Simulation summary

* Be2Ge2PBi2As in P1: HSE cell volume V (8 atoms) 181.3 Å³
* theta-tantalum(III) nitride: LDA cell volume V 20.89 Å³, number of formula units Z 1, volume per atom 10.44 Å³